Simulation summary

When NiRuCu6 (P4/mmm) is calculated with PBEsol, the volume of the conventional unit cell is 92.50 Å³ and the number of formula units Z is 1.
We ran HSE06 on Sr2Al3GaSe8 (Pm) and found that its unit cell volume is 381.5 Å³ and its number of formula units Z is 1.
When Ca3Ag3AsSb2 (P-62m) is calculated with PET-OMat-S (machine-learned potential), the unit cell volume (9 atoms) is 218.9 Å³.
When KHgTlTe (F-43m) is calculated with r2SCAN+rVV10, the conventional cell volume is 522.6 Å³ and the number of formula units Z is 4.
We ran r2SCAN+rVV10 on Rb3SrCd2Br9 (P-3m1) and found that its cell volume V (15 atoms) is 528.6 Å³.
When TcN (Pm-3m) is calculated with r2SCAN, the volume of the unit cell is 64.86 Å³ and the number of formula units Z is 3.
When Au3Ag2In (P-6m2) is calculated with r2SCAN, the unit cell volume is 110.1 Å³, the number of formula units Z is 1 and the volume per atom is 18.34 Å³.
We ran r2SCAN on Pt2CuIn (Fm-3m) and found that its unit cell volume is 248.2 Å³ and its number of formula units Z is 4.
When Cu2ZnGaTe4 (Aem2) is calculated with r2SCAN, the volume of the unit cell (Z = 4) is 863.9 Å³.
We ran PBEsol on MgZn2Cd3S2Se4 (Cm) and found that its conventional cell volume is 591.6 Å³ and its number of formula units Z is 2.
We ran PBEsol on AuCuSn8 (C222) and found that its volume of the unit cell is 481.8 Å³ and its number of atoms in the cell is 20.
When sphalerite-type CdSe is calculated with PBE, the cell volume V (8 atoms) is 238.6 Å³.